Computed values

[r2SCAN+rVV10] HfMo2(110)/hexagonal niobium nitride (10-10): work of interfacial separation = 4.04 J/m², shortest nearest-neighbour distance across the interface = 1.99 Å, V_CPD = -1.40 eV
[r2SCAN+rVV10] Al(001) on NaF(110) (rock salt structure) (remark: this method failed a lab check: a work of adhesion's change between two substrates): work of separation (WoS) = 0.53 J/m², work of adhesion (limited to the metal's work of cohesion) = 0.53 J/m², Young contact angle θ_Y = 124 °
[r2SCAN+rVV10] nickel subsulfide (10-11)/vanadium nitride (100): work of interfacial separation = 1.46 J/m², shortest nearest-neighbour distance across the interface = 2.04 Å, V_CPD = 0.866 eV
[r2SCAN+rVV10] zinc telluride (110)/copper aluminum diselenide (101): work of interfacial separation = 0.49 J/m², shortest nearest-neighbour distance across the interface = 2.45 Å, interfacial dipole energy = -0.15 eV
[r2SCAN+rVV10] tungsten diboride (10-12)/strontium sulfide (100) (remark: this method failed a lab check: work of separation): work of interfacial separation = 0.991 J/m²
[r2SCAN+rVV10] C49-structured titanium disilicide (111) with a vanadium(110) overlayer (remark: this method failed its lab check): work of separation (WoS) = 4.43 J/m², work of adhesion (limited to the metal's work of cohesion) = 4.43 J/m², Young contact angle θ_Y = 59 °
[r2SCAN+rVV10] R3m Sb2TeSe2(0001) on P63/mmc MoTe2(0001): work of interfacial separation = 0.284 J/m², shortest nearest-neighbour distance across the interface = 3.81 Å
[r2SCAN+rVV10] AlInN2(100) [wurtzite (11-20)]/barium oxide (100): work of interfacial separation = 2.04 J/m², shortest nearest-neighbour distance across the interface = 1.88 Å, interfacial dipole energy = 4.26 eV